Calculated properties

When YNiCu4 in P-6m2, No. 187 is calculated with r²SCAN, the unit cell volume is 85.14 Å³, the number of formula units Z is 1 and the volume per atom is 14.19 Å³.
When HgBr in I4/mmm is calculated with r2SCAN+D3(BJ), the unit cell volume is 243.5 Å³ and the number of atoms in the cell is 8.